We ran DFT (r2SCAN) on Co2VGe (Fm-3m) and found that its CIE L* is 79, its a* is -4, its CIELAB b* (+ yellow, − blue) is -8 and its C* is 9.
When P_Si in orthorhombic SiSe₂ (in the growth that favours it most) is calculated with r2SCAN+rVV10 with HSE06 band edges, the defect formation enthalpy with the Fermi energy at midgap is 0.90 eV.
We ran r2SCAN with spin–orbit coupling on tetragonal Ca₄ZnO₅ (No. 79) and found that its VB spin splitting is 0.00 meV and its conduction-band spin splitting Δc is 0.00 meV.
We ran rVV10 on rhombohedral GeSb₂Te₄ (No. 160) (+1% biaxial strain in the (0001) plane) and found that its wavenumber of the lowest-lying optical phonon at the Brillouin zone centre (negative if imaginary) is 31.53 cm⁻¹.